Calculated properties

FeAs2 in Pnnm by GLLB-SC -> calculated E_gap 0.55 eV [expt.: band gap = 0.2 eV (marcasite)]
Y2Al5C5 in R3m by r2SCAN meta-GGA -> calculated E_gap 0.00 eV
body-centered cubic Nb, -1% [110] uniaxial strain by DFT (PBEsol) -> calculated E_gap 0.00 eV [expt.: unstrained Nb (Im-3m): band gap = 0 eV (a metal, no gap)]
GaAuLi in Fmmm by r2SCAN meta-GGA -> calculated E_gap 0.00 eV
Al2ScInN4 in P4mm by HSEsol -> calculated E_gap 1.69 eV
CaSrPI in Pmm2 by HSE06 hybrid DFT -> calculated E_gap 1.46 eV
Li4MgTe3 in P-43m by HSE06 hybrid DFT -> calculated E_gap 0.60 eV
Na3As in P63/mmc by GW (G0W0@r2SCAN) -> calculated E_gap 1.17 eV